With r2SCAN+rVV10, we obtain for triclinic Sc2Ta4O2Se11 in P-1 a cell volume of 441.2 Å³ and a number of atoms in the cell of 19. Calculations on tetragonal ZnMnCl4 in I-4 with r2SCAN+U+rVV10 yield a unit cell volume (12 atoms) of 303.5 Å³.